Computed values

## tetragonal CuTaZn2 (P4mm)
r2SCAN results
density of states at the Fermi level with spin-orbit coupling: 0.39 per eV per atom
E_coh (SOC): 3.63 eV per atom

## tetragonal In5IrSc (P4/mmm)
r2SCAN results
density of states at the Fermi level with spin-orbit coupling: 0.33 per eV per atom

## triclinic Ba3O9Ta2Ti (P-1)
r²SCAN+U results
density of states at the Fermi level with spin-orbit coupling: 0.03 per eV per atom

## orthorhombic Eu2Se3Tl (Immm)
r²SCAN+rVV10 results
density of states at the Fermi level with spin-orbit coupling: 1.17 per eV per atom

## tetragonal Hf2Pt9Ti (P4/mmm)
r2SCAN results
density of states at the Fermi level with spin-orbit coupling: 0.11 per eV per atom
E_coh (SOC): 6.29 eV per atom

## orthorhombic Au3Eu (Cmcm)
r2SCAN results
density of states at the Fermi level with spin-orbit coupling: 0.71 per eV per atom

## AuSb2As (Pmm2)
r2SCAN results
density of states at the Fermi level with spin-orbit coupling: 0.30 per eV per atom

## tetragonal AuNi2Sc2 (P4/mbm)
r2SCAN results
density of states at the Fermi level with spin-orbit coupling: 0.70 per eV per atom

## Pd2Au3In2 (C2/m)
r2SCAN results
density of states at the Fermi level with spin-orbit coupling: 0.28 per eV per atom

## monoclinic CaNpPdSe3 (P2_1/m)
r2SCAN results
density of states at the Fermi level with spin-orbit coupling: 0.50 per eV per atom

## orthorhombic Bi2GeLa5 (Pbam)
r²SCAN+rVV10 results
density of states at the Fermi level with spin-orbit coupling: 0.91 per eV per atom

## HfMo2Be9 (R-3m)
r2SCAN results
density of states at the Fermi level with spin-orbit coupling: 0.09 per eV per atom

## ZnHf4N3 (P63/mmc)
r2SCAN results
density of states at the Fermi level with spin-orbit coupling: 0.32 per eV per atom
E_coh (SOC): 6.45 eV per atom

## tetragonal AgAu4Zn4 (I4/m)
r2SCAN results
density of states at the Fermi level with spin-orbit coupling: 0.26 per eV per atom

## hexagonal HfNbNi6 (P-6m2)
r2SCAN results
density of states at the Fermi level with spin-orbit coupling: 0.52 per eV per atom
E_coh (SOC): 5.35 eV per atom

## tetragonal Sb4TaV4 (I4/m)
r2SCAN results
density of states at the Fermi level with spin-orbit coupling: 0.41 per eV per atom

## Hf2RuPt5 (Pbam)
r2SCAN results
density of states at the Fermi level with spin-orbit coupling: 0.56 per eV per atom
E_coh (SOC): 6.49 eV per atom